DFT results

r2SCAN with HSE06 band edges gives a tin substitutional on indium in Bi3InMo2O12 (C2/c) (remark: further charges may be stable) an unpaired electron number in the q = +1 state of 0.00 and an unpaired electron number in the q = 0 state of 1.
r2SCAN with HSE06 band edges predicts that interstitial rubidium in RbSmO2 (R-3m) (remark: further charges may be stable) has an unpaired electron number in the q = +1 state of 0.00 and an unpaired electron number in the q = 0 state of 1.
r2SCAN with HSE06 band edges gives an oxygen vacancy in La2ScAlO6 (P21/c) (site 4e at 0.19 0.01 0.26) an unpaired electron number in the q = +2 state of 0.00, an unpaired electron number in the q = +1 state of 1, an unpaired electron number in the q = 0 state of 0.00 and an unpaired electron number in the q = -1 state of 1.
r2SCAN with HSE06 band edges gives a ruthenium substitutional on tantalum in B-tantalum(V) oxide (remark: further charges may be stable) an unpaired electron number in the q = +3 state of 0.00, an unpaired electron number in the q = +2 state of 1, an unpaired electron number in the q = +1 state of 2, an unpaired electron number in the q = 0 state of 3, an unpaired electron number in the q = -1 state of 2 and an unpaired electron number in the q = -2 state of 1.
r2SCAN+rVV10 with HSE06 band edges predicts that a tellurium vacancy in Nb3TeI7 (P3m1) has an unpaired electron number in the q = +1 state of 1, an unpaired electron number in the q = 0 state of 0.00 and an unpaired electron number in the q = -1 state of 1.
r2SCAN+rVV10 with HSE06 band edges gives an antimony substitutional on germanium in Ag2GeTeS2 (Imm2) an unpaired electron number in the q = +1 state of 0.00, an unpaired electron number in the q = 0 state of 1 and an unpaired electron number in the q = -1 state of 0.00.
r2SCAN+rVV10 with HSE06 band edges predicts that antisite indium on the arsenic sublattice in wurtzite indium(III) arsenide has an unpaired electron number in the q = +1 state of 1 and an unpaired electron number in the q = 0 state of 2.
r2SCAN+rVV10 with HSE06 band edges predicts that an aluminum vacancy in YMgAlSe4 (Imma) (remark: further charges may be stable) has an unpaired electron number in the q = +3 state of 0.00, an unpaired electron number in the q = +2 state of 1, an unpaired electron number in the q = +1 state of 0.00 and an unpaired electron number in the q = -3 state of 0.00.
r2SCAN+rVV10 with HSE06 band edges predicts that a nitrogen substitutional on oxygen in caesium peroxide (Immm) has an unpaired electron number in the q = +1 state of 0.00, an unpaired electron number in the q = 0 state of 1 and an unpaired electron number in the q = -1 state of 0.00.
r2SCAN with HSE06 band edges gives O vacancy in CsSb(PO4)2 (P-3) (site 2d at 1/3 2/3 0.15) (remark: further charges may be stable) an unpaired electron number in the q = +2 state of 0.00, an unpaired electron number in the q = +1 state of 1 and an unpaired electron number in the q = 0 state of 0.00.
r2SCAN with HSE06 band edges predicts that interstitial aluminum in calcium monoaluminate (P21/m) has an unpaired electron number in the q = +3 state of 0.00, an unpaired electron number in the q = +2 state of 1, an unpaired electron number in the q = +1 state of 0.00, an unpaired electron number in the q = 0 state of 1 and an unpaired electron number in the q = -1 state of 0.00.
r2SCAN with HSE06 band edges predicts that antisite tungsten on the lanthanum sublattice in La2W2O9 (P-1) (site 2i at 0.12 0.41 0.27) has an unpaired electron number in the q = +3 state of 0.00, an unpaired electron number in the q = +2 state of 1 and an unpaired electron number in the q = -2 state of 1.
r2SCAN with HSE06 band edges gives a nitrogen substitutional on oxygen in PbTi2O6 (C2/m) (site 4i at 0.35 0 0.89) an unpaired electron number in the q = +3 state of 0.00, an unpaired electron number in the q = +2 state of 1 and an unpaired electron number in the q = -1 state of 0.00.
r2SCAN with HSE06 band edges predicts that interstitial arsenic in quartz-type boron arsenate (P3121) (remark: further charges may be stable) has an unpaired electron number in the q = +3 state of 0.00, an unpaired electron number in the q = +2 state of 1, an unpaired electron number in the q = +1 state of 0.00 and an unpaired electron number in the q = -1 state of 0.00.
r2SCAN+rVV10 with HSE06 band edges gives a cadmium vacancy in Cd3BeTe4 (P-43m) (remark: further charges may be stable) an unpaired electron number in the q = +2 state of 0.00, an unpaired electron number in the q = 0 state of 0.00, an unpaired electron number in the q = -1 state of 1 and an unpaired electron number in the q = -2 state of 0.00.
r2SCAN with HSE06 band edges predicts that a nitrogen vacancy in yttrium cyanamide (C2/m) (site 4i at 0.31 0 0.67) (remark: further charges may be stable) has an unpaired electron number in the q = +1 state of 0.00 and an unpaired electron number in the q = 0 state of 1.
r2SCAN+rVV10 with HSE06 band edges gives a zinc vacancy in AgZn2AlTe4 (I-42m) an unpaired electron number in the q = -1 state of 1 and an unpaired electron number in the q = -2 state of 0.00.
r2SCAN with HSE06 band edges gives interstitial As in BeGeAs2 (I-42d) an unpaired electron number in the q = +1 state of 0.00, an unpaired electron number in the q = 0 state of 1 and an unpaired electron number in the q = -1 state of 0.00.
r2SCAN+rVV10 with HSE06 band edges gives Br on S's site in SrS3 (Aea2) (site 8b at 0.14 0.17 0.64) (remark: further charges may be stable) an unpaired electron number in the q = 0 state of 1 and an unpaired electron number in the q = -1 state of 0.00.
r2SCAN with HSE06 band edges predicts that F on O's site in La2(SeO3)3 (Pnma) (site 4c at 0.16 0.25 0.07) has an unpaired electron number in the q = +1 state of 0.00, an unpaired electron number in the q = 0 state of 1 and an unpaired electron number in the q = -1 state of 0.00.
r2SCAN with HSE06 band edges predicts that interstitial oxygen in strontium orthogermanate (P21/c) has an unpaired electron number in the q = +2 state of 2, an unpaired electron number in the q = +1 state of 1, an unpaired electron number in the q = 0 state of 0.00, an unpaired electron number in the q = -1 state of 1 and an unpaired electron number in the q = -2 state of 0.00.
r2SCAN+rVV10 with HSE06 band edges gives Br on Se's site in DyPSe3S (P-1) (site 2i at 0.43 0.26 0.38) an unpaired electron number in the q = +1 state of 0.00, an unpaired electron number in the q = 0 state of 1 and an unpaired electron number in the q = -1 state of 0.00.
r2SCAN+rVV10 with HSE06 band edges gives Se on In's site in InAsSe3 (C2/m) an unpaired electron number in the q = +1 state of 0.00, an unpaired electron number in the q = 0 state of 1 and an unpaired electron number in the q = -1 state of 0.00.
r2SCAN with HSE06 band edges gives Be on Al's site in Mg3Al14O24 (Cm) (site 2a at 0.67 0 0.67) (remark: further charges may be stable) an unpaired electron number in the q = 0 state of 1 and an unpaired electron number in the q = -1 state of 0.00.